Simulation summary

intermetallic Ni4Pd13Sn3 (P4mm, #99) by DFT (r2SCAN) → mass per unit volume 11.12 g/cc, formation energy with respect to competing phases 29 meV/atom, atomisation energy per atom 4.37 eV atom⁻¹, Fermi-level density of states 0.37 per eV per atom
Cu2AsS3 (Cmc2_1, #36) by DFT (r2SCAN) → mass per unit volume 4.19 g/cc, formation energy with respect to competing phases 72 meV/atom, atomisation energy per atom 3.49 eV atom⁻¹, Fermi-level density of states 0.56 per eV per atom